Simulation summary

According to r2SCAN+U, Fe2OF4 (space group P-1) has a cell volume V (14 atoms) of 159.6 Å³.

At the AM05 level, tetragonal CsO2 (space group I4/mmm) shows a cell volume V of 140.8 Å³ and a number of atoms in the cell of 6.